{"formula": "Cd(OH)2", "sg": "P-3m1", "xc": "r²SCAN+rVV10", "mass-specific isochoric heat capacity at 298 K [J/g·K]": 0.560}
{"formula": "Cs2CaF4", "sg": "I4/mmm", "xc": "r2SCAN meta-GGA", "mass-specific isochoric heat capacity at 298 K [J/g·K]": 0.425}
{"formula": "Na5Hf2F13", "sg": "C2/m", "xc": "r2SCAN meta-GGA", "mass-specific isochoric heat capacity at 298 K [J/g·K]": 0.598}
{"formula": "NASICON-type KHf2(PO4)3", "xc": "r2SCAN meta-GGA", "mass-specific isochoric heat capacity at 298 K [J/g·K]": 0.441}
{"formula": "Y2Zr2O7", "sg": "C2/m", "xc": "r2SCAN meta-GGA", "mass-specific isochoric heat capacity at 298 K [J/g·K]": 0.456}
{"formula": "Ra3TiS5", "sg": "I4/mcm", "xc": "r²SCAN+rVV10", "mass-specific isochoric heat capacity at 298 K [J/g·K]": 0.235}
{"formula": "sulvanite-type Cu3TaS4", "xc": "r2SCAN meta-GGA", "mass-specific isochoric heat capacity at 298 K [J/g·K]": 0.361}
{"formula": "LaMgB3O7", "sg": "Cmme", "xc": "r2SCAN meta-GGA", "mass-specific isochoric heat capacity at 298 K [J/g·K]": 0.554}
{"formula": "Ca4GeP4", "sg": "P4_2/nmc", "xc": "r2SCAN meta-GGA", "mass-specific isochoric heat capacity at 298 K [J/g·K]": 0.578}
{"formula": "Hf2Ni2InBi", "sg": "I-42d", "xc": "r2SCAN meta-GGA", "mass-specific isochoric heat capacity at 298 K [J/g·K]": 0.179}
{"formula": "Rb3CrCl6", "sg": "R-3c", "xc": "r²SCAN+U+rVV10", "mass-specific isochoric heat capacity at 298 K [J/g·K]": 0.454}
{"formula": "K6MnSe4", "sg": "P6_3mc", "xc": "r²SCAN+rVV10", "mass-specific isochoric heat capacity at 298 K [J/g·K]": 0.440}
{"formula": "Sr2PdSn2O8", "sg": "C2/m", "xc": "r2SCAN meta-GGA", "mass-specific isochoric heat capacity at 298 K [J/g·K]": 0.388}
{"formula": "Mn2ZrGe4O12", "sg": "P4/nbm", "xc": "r²SCAN+U", "mass-specific isochoric heat capacity at 298 K [J/g·K]": 0.506}
{"formula": "Cs2PuO2Cl4", "sg": "C2/m", "xc": "r²SCAN+rVV10", "mass-specific isochoric heat capacity at 298 K [J/g·K]": 0.297}
{"formula": "Tl2TcF6", "sg": "P-3m1", "xc": "r2SCAN meta-GGA", "mass-specific isochoric heat capacity at 298 K [J/g·K]": 0.317}
{"formula": "ZnInON", "sg": "Pmc2_1", "xc": "r2SCAN meta-GGA", "mass-specific isochoric heat capacity at 298 K [J/g·K]": 0.379}
{"formula": "LiTl2RhBr6", "sg": "P-3m1", "xc": "r²SCAN+rVV10", "mass-specific isochoric heat capacity at 298 K [J/g·K]": 0.241}
{"formula": "Pd2GeO6", "sg": "C2/m", "xc": "r²SCAN+rVV10", "mass-specific isochoric heat capacity at 298 K [J/g·K]": 0.408}
{"formula": "Sr(AsF6)2", "sg": "I-42d", "xc": "r2SCAN meta-GGA", "mass-specific isochoric heat capacity at 298 K [J/g·K]": 0.625}
{"formula": "BaCuTe2O7", "sg": "Ama2", "xc": "r2SCAN meta-GGA", "mass-specific isochoric heat capacity at 298 K [J/g·K]": 0.374}
{"formula": "SrCo2(AsO4)2", "sg": "R-3", "xc": "r²SCAN+U", "mass-specific isochoric heat capacity at 298 K [J/g·K]": 0.505}
{"formula": "BaHfN2", "sg": "P4/nmm", "xc": "r2SCAN meta-GGA", "mass-specific isochoric heat capacity at 298 K [J/g·K]": 0.239}
{"formula": "Sm3AgSiS7", "sg": "P63", "xc": "r2SCAN meta-GGA", "mass-specific isochoric heat capacity at 298 K [J/g·K]": 0.332}